Computed values

Q: What does r2SCAN meta-GGA give for GaHfNi$_{2}$(111) in Fm-3m (spin-paired calculation)?
A: The electron work function is 4.87 eV.

Q: What does r2SCAN meta-GGA give for filled skutterudite Fe$_{4}$YP$_{12}$(211) (P termination above YFe$_{2}$)?
A: The electron work function is 4.07 eV.

Q: What does HISS give for the (100) surface of Fr2WOCl5 in I4mm (10.7 Å film)?
A: The electron work function is 4.92 eV.

Q: What does r2SCAN meta-GGA give for Ni$_{6}$YSi$_{6}$(100) in P-4b2 (a half layer of Y termination above Ni)?
A: The electron work function is 4.10 eV.

Task: estimate the DFT (PBEsol) result for AlB2-type TaB$_{2}$(11-22) in P6/mmm.
Answer: electron work function 4.41 eV
Experiment gives TaB2 (P6/mmm) a work function of 4.09 eV (298 K).

Q: What does r2SCAN meta-GGA give for VTiP(210) in Pnma?
A: The electron work function is 4.20 eV.

Task: estimate the r2SCAN meta-GGA result for Sc$_{5}$GeS$_{4}$(001) in I4/m (10.4 Å thick film).
Answer: electron work function 3.07 eV

Task: estimate the r2SCAN meta-GGA result for the (001) surface of TiRh in P4/mmm (ending in half a plane of Rh over Ti).
Answer: electron work function 4.13 eV